DFT results

## Fe5Co3B8 (space group #8)
GGA-PBEsol results
remark: another spin order may be lower
net magnetic moment per f.u.: 5.22 μ_B

## zinc-blende InP (space group F-43m)
r²SCANh results
net magnetic moment per f.u.: 0.00 μ_B

## Ba2LaFe2O7 (space group #139)
r²SCAN+U results
net magnetic moment per f.u.: 9.0 μ_B

## MnFePt6 (space group #123)
BLYP results
net magnetic moment per f.u.: 8.81 μ_B

## AuTl3Bi (space group #136)
r²SCAN results
net magnetic moment per f.u.: 0.00 μ_B

## W3Si4 (space group #139)
r²SCAN+rVV10 results
net magnetic moment per f.u.: 0.00 μ_B

## NaTl3Th2Te6 (space group C2/m)
r²SCAN+rVV10 results
net magnetic moment per f.u.: 0.00 μ_B

## ThBrCl (space group #156)
r²SCAN+rVV10 results
net magnetic moment per f.u.: 0.00 μ_B

## La5Cu (space group P4/mmm)
r²SCAN results
net magnetic moment per f.u.: 0.00 μ_B

## L12 ScPt3
r²SCANh results
net magnetic moment per f.u.: 0.30 μ_B

## BaNpVO6 (space group P312)
r²SCAN+U results
net magnetic moment per f.u.: 2.00 μ_B

## Ho5Tl3 (space group P63/mcm)
GGA-PBEsol results
remark: 4f moments left out
net magnetic moment per f.u.: 0.00 μ_B

## SrAcInO4 (space group #12)
r²SCAN results
net magnetic moment per f.u.: 0.00 μ_B

## orthorhombic cobalt monophosphide
B3LYP results
net magnetic moment per f.u.: 0.31 μ_B

## CuIn2AsS2 (space group #119)
HSE results
net magnetic moment per f.u.: 0.00 μ_B

## RhNiCu2 (space group #119)
HSE results
remark: another spin order may be lower
net magnetic moment per f.u.: 1.16 μ_B

## rutile chromium dioxide (space group #136)
GGA-PBEsol results
remark: not the ground state
net magnetic moment per f.u.: 0.00 μ_B

## CsCd3AuTe4 (space group #21)
r²SCAN+rVV10 results
net magnetic moment per f.u.: 0.00 μ_B

## PdFe (space group #221)
GGA-PBEsol results
remark: not the ground state
net magnetic moment per f.u.: 3.41 μ_B

## MnTi2S6 (space group #164)
HSE results
remark: the magnetic order is undecided
net magnetic moment per f.u.: 0.00 μ_B

## NaLiSn2N2 (space group #6)
r²SCAN+rVV10 results
net magnetic moment per f.u.: 0.00 μ_B

## LiBa5V4O15 (space group #1)
r²SCAN results
remark: another spin order may be lower
net magnetic moment per f.u.: 1.0 μ_B

## Cs3GeCl6 (space group #14)
r²SCAN+rVV10 results
net magnetic moment per f.u.: 0.00 μ_B

## FeSc2PuO8 (space group #65)
r²SCAN+U results
net magnetic moment per f.u.: 0.00 μ_B

## ScHfAu4 (space group #65)
r²SCAN results
net magnetic moment per f.u.: 0.00 μ_B

## FeNiB (space group Fmmm)
RPBE results
net magnetic moment per f.u.: 1.94 μ_B

## Sr4Y4Mn2Fe2GaZr3O24 (space group #9)
r²SCAN results
net magnetic moment per f.u.: 0.00 μ_B

## La5AcIn2 (space group I4/mmm)
GGA-PBEsol results
net magnetic moment per f.u.: 0.00 μ_B

## Co2PtSn (space group #119)
r²SCAN results
remark: the magnetic order is undecided
net magnetic moment per f.u.: 0.00 μ_B

## V2Nb2O7 (space group C2/m)
GGA-PBEsol results
remark: another spin order may be lower
net magnetic moment per f.u.: 4.43 μ_B

## GaSn15O32 (space group #69)
B3LYP results
remark: the magnetic order is undecided
net magnetic moment per f.u.: 1.00 μ_B

## BaGeSi3O9 (space group #188)
r²SCAN+rVV10 results
net magnetic moment per f.u.: 0.00 μ_B